DFT results

rhombohedral Sr₇SnB₆O₁₈ (space group No. 148) was studied in DFT-r2SCAN (remark: without LO-TO splitting), where its top zone-centre optical mode equals 1350 cm-1.
Within DFT-r2SCAN, tetragonal AuPd₄Mg₅ (space group No. 123) is found to have a N_4d(E_F) of Pd in states/(eV·Pd atom) of 0.21 and a N_5d(E_F) of Au in states/(eV·Au atom) of 0.051.
Within r2SCAN with spin–orbit coupling, free carriers (electrons) in monoclinic C₂H₃AgN₄ (space group No. 15) is found to have a peak thermoelectric power factor per relaxation time at room temperature of 5.1 ×10¹⁰ W/(m K² s), a peak thermoelectric power factor per relaxation time at 600 K of 11 ×10¹⁰ W/(m K² s) and a peak thermoelectric power factor per relaxation time at 900 K of 14 ×10¹⁰ W/(m K² s).
filled skutterudite Ru₄LaSb₁₂ was studied in r2SCAN+rVV10, where its volume per atom equals 23.7 Å^3/atom.
Within DD-RSH-CAM, a potassium-on-scandium antisite defect in rhombohedral ScKO₂ (space group No. 166) (remark: further charges may be stable) is found to have an ε(1-/2-) − E_v of 2.66 eV and an E_c − ε(1-/2-) of 4.48 eV.
Within DFT-r2SCAN, Y6GaAl5 (space group Cmmm) is found to have an average Bader volume of Y of 17.6 Å3, an average Bader volume of Ga of 28.4 Å3 and an average Bader volume of Al of 28.9 Å3.
Within r2SCAN+rVV10, amorphous Sb39Ge22Te39 (remark: a learned potential made the glass) is found to have a harmonic specific heat at 500 K of 0.218 J/(g K) and a harmonic specific heat at 600 K of 0.219 J/(g K).
Within PET-OMat-S (machine-learned potential), cubic InBa (space group No. 221) is found to have an energy per atom referenced to the P1̄ structure of 19.41 meV atom⁻¹.
orthorhombic GaLaOS₂ (space group No. 29) (evaluated at temperature T = 600 K) was studied in DFT-r2SCAN, where its lattice heat conductivity equals 2.5 W/(m K), its phonon thermal conductivity of the isotopically pure crystal equals 2.5 W/(m K), its lattice thermal conductivity κ_L for 100 nm grains equals 1.9 W/(m K), its phonon thermal diffusivity equals 1.3 mm²/s, its volumetric heat capacity at constant volume equals 1.98 MJ/(m³ K) and its heat-capacity-weighted mean anharmonic linewidth relative to frequency (%) equals 3.2.
tetragonal Fe₂LuSi₂ (space group No. 139) was studied in DFT-r2SCAN, where its crystallographic density D_x equals 7.61 g cm⁻³, its energy above the convex hull of competing phases equals -35 meV atom⁻¹, its cohesive energy of the solid equals 5.16 eV atom⁻¹ and its N(E_F) equals 0.30 per eV per atom.
Within PET-MAD-S 1.6+D3(BJ) (machine-learned potential), tetragonal AlGa₂ScN₄ (space group No. 82) (remark: without LO-TO splitting) is found to have a top zone-centre optical mode of 692 cm-1.
Within DFT-r2SCAN, BZT (barium zinc tantalate) (evaluated at temperature T = 300 K) is found to have a cutoff frequency for 50% of the phonon heat transport in 100 nm grains of 109 cm-1 and a cutoff frequency for 90% of the phonon heat transport in 100 nm grains of 353 cm-1.
the Zr₃AlN (010)/RuSi (110) interface was studied in r2SCAN+rVV10 with HSE06 band edges (remark: this method failed a lab check: a barrier's change between two metals on one substrate), where its n-type barrier height equals 0.439 eV and its p-type barrier height equals 0.257 eV.
Hole carriers in orthorhombic Ti₂CaO₅ (space group No. 55) was studied in r2SCAN with spin–orbit coupling, where its peak thermoelectric power factor per relaxation time at room temperature equals 27 ×10¹⁰ W/(m K² s).
A slab cut parallel to the (100) plane of Mo₄W₄Nb₃ (thickness ≈ 14 Å, indices referred to the ordered cell, Co substituted for the outermost W) was studied in DFT-HSE06, where its computed energy gap equals 0.00 eV.
Within DFT-r2SCAN, tetragonal MoTiN₂ (space group No. 123) is found to have a main component V_zz of the EFG tensor at Ti of 1.42 ×10²¹ V/m², an electric field gradient asymmetry η at the titanium nucleus of 0.00, a magnitude of C_Q(Ti) of 8.45 MHz, a max. NQR freq. (Ti) of 1.81 MHz, a main component V_zz of the EFG tensor at Mo of -2.43 ×10²¹ V/m² and an electric field gradient asymmetry η at the molybdenum nucleus of 0.00.
BaLaAs2S6 (space group P21/c) was studied in r2SCAN+rVV10 shifted to the HSE06 gap, where its RI (long-wavelength limit) equals 2.59, its optical dielectric constant equals 6.72, its refractive index at 589 nm equals 2.79, its double refraction at long wavelengths equals 0.180, its 589 nm birefringence equals 0.223 and its direct absorption edge (α = 1 μm⁻¹) equals 2.92 eV.
Within DFT-r2SCAN, monoclinic Cu₄Ir₂La₃ (space group No. 12) is found to have a N(E_F) of 0.47 per eV per atom.
orthorhombic iodine (space group No. 71) was studied in r2SCAN+rVV10, where its daylight transmittance of a 10 nm film equals 84 %, its energy width ΔE of the hyperbolic window equals 4.84 eV and its mean imaginary part of the interband dielectric function from 800 to 2500 nm equals 0.86.
Within DFT-r2SCAN, La5Ge3S (space group P63/mcm) is found to have a n(La 5d) per atom summed over filled states of 2.0, a normalized first moment of the occupied La 5d projected density of states about E_F of -2.21 eV, a n(La 4f) per atom summed over filled states of 0.2, a normalized first moment of the occupied La 4f projected density of states about E_F of -1.57 eV, a n(Ge 4s) per atom summed over filled states of 1.4 and a normalized first moment of the occupied Ge 4s projected density of states about E_F of -7.74 eV.
Within DFT-r2SCAN, orthorhombic Zn₂ZrSc₂ (space group No. 63) (remark: metallic, and in good metals electrons carry most of the heat) is found to have a Pugh's ductility index (B/G) of 2.01, a longitudinal sound velocity of 5.15 km/s, a transverse wave speed c_T of 2.82 km/s, an average elastic wave velocity v_m of 3.14 km/s, a Debye temperature θ_D of 347 K and a κ_L,min of 0.83 W/(m K).
Within DFT-r2SCAN, TiCrB2 (space group Amm2) is found to have a N_3d(E_F) of Ti in states/(eV·Ti atom) of 0.16, a N_3d(E_F) of Cr in states/(eV·Cr atom) of 0.45 and a N_2p(E_F) of B in states/(eV·B atom) of 0.022.
cubic Ir₂ZnTe₄ (space group No. 227) was studied in r2SCAN+rVV10, where its shear elastic modulus equals 39.8 GPa, its Young's modulus (Y) equals 103 GPa, its transverse contraction ratio equals 0.30, its crystallographic density D_x equals 9.10 g cm⁻³, its incompressibility K equals 86.0 GPa and its universal anisotropy index (5G_V/G_R + K_V/K_R − 6) equals 0.08.
orthorhombic iron tetraphosphide (space group No. 20) was studied in DFT-r2SCAN, where its first-order pressure coefficient of the electronic gap equals 6.1 meV/GPa, its computed slope of E_g versus the natural logarithm of volume equals -0.90 eV, its computed dE_g^dir/d ln V equals -0.35 eV and its incompressibility K equals 146 GPa.
Within r2SCAN+rVV10, orthorhombic tin ditelluride (space group No. 61) (remark: metallic, and in good metals electrons carry most of the heat) is found to have a Pugh's ductility index (B/G) of 17.6, a longitudinal sound velocity of 2.45 km/s, a transverse wave speed c_T of 0.56 km/s, an average elastic wave velocity v_m of 0.64 km/s, a Debye temperature θ_D of 58 K and a κ_L,min of 0.18 W/(m K).
monoclinic CoSc₂SiGe (space group No. 12) was studied in DFT-HSE06, where its heat of formation equals -0.79 eV atom⁻¹.
Within DFT-r2SCAN, orthorhombic CuYO₃ (space group No. 62) is found to have a main component V_zz of the EFG tensor at Y of 4.72 ×10²¹ V/m², an electric field gradient asymmetry η at the yttrium nucleus of 0.87, a main component V_zz of the EFG tensor at Cu of -14.2 ×10²¹ V/m², an electric field gradient asymmetry η at the copper nucleus of 0.06, a magnitude of C_Q(Cu) of 75.5 MHz and a max. NQR freq. (Cu) of 37.8 MHz.
tetragonal AlTa (space group No. 129) (fixed WAl cell) was studied in HSE12s+SOC, where its electronic density of states near the Fermi level (within about 0.2 eV) equals 0.577 states/eV per atom and its average electron speed at the Fermi level equals 5.190 10⁵ m/s.
Ag3NbTe4 (space group P-43m) was studied in r2SCAN+rVV10, where its total magnetic moment per atom equals 0.00 μ_B/atom.
Within DFT-HSE06, an iron substitutional on bismuth in rhombohedral BiSr₃O₆ (space group No. 148) (substitution level 1/4) is found to have an electronic density of states near the Fermi level (within about 0.4 eV) of 0.149 states/eV per atom, a spin polarisation in the vicinity of the Fermi level of -94.78 %, a total spin magnetic moment of the cell of 7 μ_B and a largest atomic spin magnetic moment of 2.551 μ_B.
Within DFT-r2SCAN, tetragonal Rh₂CaGe₂ (space group No. 139) is found to have a S11 + S12 at 0 K of 4.44 1/TPa, an elastic compliance constant s13 at T = 0 K of -1.88 1/TPa and an elastic compliance constant s33 at T = 0 K of 7.71 1/TPa.
rhombohedral Cu₂LaSi (space group No. 166) was studied in DFT-HSE06, where its wavenumber of the lowest-lying optical phonon at the Brillouin zone centre (negative if imaginary) equals 111.1 cm-1.